First-principles data

With PBEsol, we obtain for Hg$_{2}$SnSiAs$_{4}$ (I$\bar{4}$2m) a heat of formation of 0.03 eV/atom.
Calculations on GaAl$_{4}$As$_{3}$Sb$_{2}$ (R3m) with optPBE-vdW (remark: doubtful: it includes the strain energy of another functional's geometry) yield a heat of formation of -0.36 eV/atom.
With TM, we obtain for InGa$_{6}$P$_{7}$ (I$\bar{4}$m2) (remark: doubtful: it includes the strain energy of another functional's geometry) a heat of formation of -0.33 eV/atom.
Calculations on SrCa$_{2}$Ag (Pnma) with r2SCAN yield a heat of formation of -0.16 eV/atom.
With r2SCAN, we obtain for ScZrOs2 (Fm-3m) a heat of formation of -0.55 eV/atom.
With r²SCAN+rVV10, we obtain for RbAuCl2 (R-3m) a heat of formation of -1.22 eV/atom.
With r2SCAN, we obtain for Li$_{3}$Cr$_{2}$PuSe$_{6}$ (C2/m) a heat of formation of -1.30 eV/atom.
With HSE06, we obtain for Ag$_{2}$HgGeTeSSe$_{2}$ (P1) a heat of formation of -0.26 eV/atom.
Calculations on LuNiC$_{2}$ (Amm2) with vdW-DF3-opt2 yield a heat of formation of -0.38 eV/atom.
With PBEsol, we obtain for calcium ruthenium trioxide (R$\bar{3}$c) a heat of formation of -1.88 eV/atom.
Calculations on Ag5HF4 (R-3m) with PET-MAD-S 1.6 (machine-learned potential) yield a heat of formation of -0.91 eV/atom.
Calculations on YScSn (I4/mmm) with r2SCAN yield a heat of formation of -0.76 eV/atom.